Calculated properties

Calculations on TiSn2S6 (space group R-3) with rVV10 yield a bulk elastic modulus of 37 GPa.